Simulation summary

r²SCAN+rVV10 gives RhPd₅Te₁₂ in No. 12 a 4d-projected local density of states at the Fermi level per eV per palladium atom of 0.25, a 4d-projected local density of states at the Fermi level per eV per rhodium atom of 0.25, a 5s-projected local density of states at the Fermi level per eV per tellurium atom of 0.019 and a 5p-projected local density of states at the Fermi level per eV per tellurium atom of 0.42.
r2SCAN predicts that AlGa₂Ti₂ in No. 83 has an average Bader volume per Ti atom of 12.0 Å3, an average Bader volume per Ga atom of 19.5 Å3 and an average Bader volume per Al atom of 14.7 Å3.
HSE06 predicts that VNbS₄ in No. 35 has a theoretical minimum direct band gap of 1.12 eV.
r²SCAN shifted to the HSE06 gap predicts that monoclinic copper oxyselenite has a refractive index n for 589 nm light polarised at 19° to the c axis of 2.08, a refractive index along the b axis at 589 nm of 2.10 and a n (λ = 589 nm, E at 19° to a) of 2.11.